compound; space group; system; functional; remark; result
Zn₈TeSe₇; F4̄3m, cubic; Li replacing Zn (LiZn), site multiplicity 16, Wyckoff letter e, coordinates 0.62 0.62 0.62; HSE06; -; "(1−/0) CTL above the VBM 0.10 eV; (1−/0) CTL below the CBM 1.97 eV"
CuBS2; I-42d; Cu vacancy; r2SCAN with HSE06 band edges; -; "(1−/0) CTL above the VBM 0.13 eV; (1−/0) CTL below the CBM 2.64 eV"
B1 AlN; -; S replacing N (SN); HSE06; -; "(0/1+) CTL above the VBM 5.31 eV; (0/1+) CTL below the CBM 0.75 eV; (1−/0) CTL above the VBM 5.77 eV; (1−/0) CTL below the CBM 0.29 eV"
RbAg3S2; C2/m; Dy on Ag's site, site 4i at 0.4 0 0.35; DD-RSH-CAM; "further charges may be stable; 4f levels left out"; "(1+/2+) CTL above the VBM 1.47 eV; (1+/2+) CTL below the CBM 0.08 eV; (0/1+) CTL above the VBM 1.53 eV; (0/1+) CTL below the CBM 0.02 eV"
TaRuAs (tantalum ruthenium arsenide); F4̄3m, cubic; N replacing As (NAs); HSE06; -; "(1−/0) CTL above the VBM 0.64 eV; (1−/0) CTL below the CBM 0.69 eV; (2−/1−) CTL above the VBM 0.84 eV; (2−/1−) CTL below the CBM 0.49 eV; (3−/2−) CTL above the VBM 1.14 eV; (3−/2−) CTL below the CBM 0.19 eV"
SrGa₂O₄ (strontium gallium oxide); P2₁, monoclinic; Mg replacing Ga (MgGa), site 2a: 0.29 0.33 0.81; HSE06; -; "(1−/0) CTL above the VBM 1.28 eV; (1−/0) CTL below the CBM 3.53 eV"
AlTaO4; Pbcn; interstitial H; r2SCAN with HSE06 band edges; further charges may be stable; "(0/1+) CTL above the VBM 4.46 eV; (0/1+) CTL below the CBM 0.50 eV"
Sr₂CaO₃ (strontium calcium oxide); P3̄m1, trigonal; Li replacing Ca (LiCa); DD-RSH-CAM; -; "(1−/0) CTL above the VBM 1.96 eV; (1−/0) CTL below the CBM 4.53 eV"
zinc blende CdTe; -; As-Ag pair (AsTe–AgCd); r2SCAN; -; (2−/1−) CTL above the VBM 0.77 eV
Hf₃O₃N₂; Cm, monoclinic; native N interstitial (Nᵢ); DD-RSH-CAM; -; "(1−/0) CTL above the VBM 2.43 eV; (1−/0) CTL below the CBM 2.80 eV; (3−/1−) CTL above the VBM 3.13 eV; (3−/1−) CTL below the CBM 2.10 eV"
baddeleyite TiO₂; -; S replacing O (SO), site multiplicity 4, Wyckoff letter e, coordinates 0.05 0.74 0.54; r2SCAN with HSE06 band edges; further charges may be stable; "(0/4+) CTL above the VBM 2.09 eV; (0/4+) CTL below the CBM 1.75 eV"
zinc blende GaP; -; Te-O pair (TeP–OP); HSE06; the host may rearrange around O_P–Te_P(0); "(0/2+) CTL above the VBM 0.83 eV; (0/2+) CTL below the CBM 1.40 eV"